Formula	Space group	Theory	Result
BaCaTi2O6	P4/mmm	MACE-MPA-0 (machine-learned potential)	volume of the unit cell 124.3 Å³; number of formula units Z 1
YRh2Si2	I4/mmm	revTPSS	volume of the unit cell 160.3 Å³; number of atoms in the cell 10; volume per atom 16.03 Å³